Computed values

Task: estimate the r2SCAN meta-GGA result for VNiPt₆ (P4/mmm, #123).
Answer: ρ × λ (worst axis) 14.6 ×10⁻¹⁶ Ω m²

Q: What does r2SCAN+U+rVV10 give for FeCl₄ (Cmmm, #65)?
A: The ρ × λ (worst axis) is 369 ×10⁻¹⁶ Ω m².

Q: What does r2SCAN meta-GGA give for NiCu3 (P63/mmc)?
A: The ρ × λ (worst axis) is 8.78 ×10⁻¹⁶ Ω m².

Task: estimate the r2SCAN meta-GGA result for V₅W₄Rh (P4/mmm, #123).
Answer: ρ × λ (worst axis) 16.5 ×10⁻¹⁶ Ω m²

Q: What does r2SCAN meta-GGA give for MgNi₄Zn₈ (I4/mmm, #139)?
A: The ρ × λ (worst axis) is 16.3 ×10⁻¹⁶ Ω m².

Q: What does r2SCAN meta-GGA give for Zr₂CuAl (Amm2, #38)?
A: The ρ × λ (worst axis) is 23.9 ×10⁻¹⁶ Ω m².

Q: What does r2SCAN meta-GGA give for BaSrAgGe3 (Fmmm)?
A: The ρ × λ (worst axis) is 176 ×10⁻¹⁶ Ω m².

Q: What does r2SCAN meta-GGA give for Mg₃PdPt₂In₃ (P6̄2m, #189)?
A: The ρ × λ (worst axis) is 17.8 ×10⁻¹⁶ Ω m².